Calculations on NbGe2 on 4H-SiC(000-1) with r2SCAN meta-GGA yield an energy per unit interface area of 1.94 J/m^2. Calculations on Cr on ZnS(001) with r2SCAN meta-GGA yield an energy per unit interface area of 1.63 J/m^2. With r2SCAN meta-GGA, we obtain for the Nb5Si3/Si(111) metal-semiconductor junction, with Ir segregation an energy per unit interface area of 0.89 J/m^2. Calculations on the Sr/GaSb(100) metal-semiconductor junction with r2SCAN meta-GGA yield an energy per unit interface area of -3.10 J/m^2. Calculations on YSb on ZnSe(001) with r2SCAN meta-GGA yield an energy per unit interface area of -0.33 J/m^2. With r2SCAN meta-GGA, we obtain for the Ni3Ge/Ge(100) metal-semiconductor junction an energy per unit interface area of 0.98 J/m^2. With r2SCAN meta-GGA, we obtain for NiGa on AlGaAs2(110) an energy per unit interface area of 1.02 J/m^2. Calculations on the La5Si3/Si(100) metal-semiconductor junction, with Ag segregation with r2SCAN meta-GGA yield an energy per unit interface area of 0.14 J/m^2. With r2SCAN meta-GGA, we obtain for the Hf5Si3/Si(100) metal-semiconductor junction, with Li segregation an energy per unit interface area of 0.81 J/m^2. With r2SCAN meta-GGA, we obtain for the ScGe/SiGe(100) metal-semiconductor junction an energy per unit interface area of 0.90 J/m^2. Calculations on WB on Si(001) with r2SCAN meta-GGA yield an energy per unit interface area of 1.94 J/m^2. With r2SCAN meta-GGA, we obtain for the Ga/CdSe(000-1) metal-semiconductor junction an energy per unit interface area of 0.33 J/m^2. With r2SCAN meta-GGA, we obtain for the Ti2Ga/c-BN(110) metal-semiconductor junction an energy per unit interface area of 2.27 J/m^2. Calculations on the LaS/GaP(100) metal-semiconductor junction with r2SCAN meta-GGA yield an energy per unit interface area of 0.60 J/m^2. Calculations on the Zn/α-Ga2O3(0001) metal-semiconductor junction with r2SCAN meta-GGA yield an energy per unit interface area of 0.77 J/m^2. Calculations on the NiSi2/6H-SiC(0001) metal-semiconductor junction with r2SCAN meta-GGA yield an energy per unit interface area of 1.60 J/m^2. Calculations on the Ni2Si/Si(110) metal-semiconductor junction, with Au segregation with r2SCAN meta-GGA yield an energy per unit interface area of 0.93 J/m^2. With r2SCAN meta-GGA, we obtain for RhGa on H-terminated diamond(001) an energy per unit interface area of 1.46 J/m^2. With r2SCAN meta-GGA, we obtain for the La5Si3/Si(100) metal-semiconductor junction, with C segregation an energy per unit interface area of 0.16 J/m^2. With r2SCAN meta-GGA, we obtain for the Y5Sn3/3C-SiC(100) metal-semiconductor junction an energy per unit interface area of 1.66 J/m^2. With r2SCAN meta-GGA, we obtain for the ScZn/ZnO(000-1) metal-semiconductor junction an energy per unit interface area of -3.49 J/m^2. Calculations on Er5Si3 on Ge(111) with r2SCAN meta-GGA yield an energy per unit interface area of -0.552 J/m^2. With r2SCAN meta-GGA, we obtain for the Ca/ZnTe(001) metal-semiconductor junction an energy per unit interface area of -3.66 J/m^2. With r2SCAN meta-GGA, we obtain for the Sn/InGaP2(001) metal-semiconductor junction an energy per unit interface area of 0.39 J/m^2. Calculations on the Hf2Ga/CdTe(110) metal-semiconductor junction with r2SCAN meta-GGA yield an energy per unit interface area of 0.44 J/m^2. With r2SCAN meta-GGA, we obtain for the PtZn/SiGe(100) metal-semiconductor junction an energy per unit interface area of 0.31 J/m^2. With r2SCAN meta-GGA, we obtain for the TiGa3/AlN(10-10) metal-semiconductor junction an energy per unit interface area of 2.12 J/m^2. With r2SCAN meta-GGA, we obtain for the In/GaP(110) metal-semiconductor junction an energy per unit interface area of 0.409 J/m^2. With r2SCAN meta-GGA, we obtain for V2C on 3C-SiC(110) an energy per unit interface area of 2.42 J/m^2. With r2SCAN meta-GGA, we obtain for the AuSn/CdTe(001) metal-semiconductor junction an energy per unit interface area of 0.59 J/m^2. With r2SCAN meta-GGA, we obtain for the Bi/CdZnTe2(001) metal-semiconductor junction an energy per unit interface area of 0.51 J/m^2. Calculations on NiSi2 on Si(110), with segregated Zn with r2SCAN meta-GGA yield an energy per unit interface area of 0.76 J/m^2.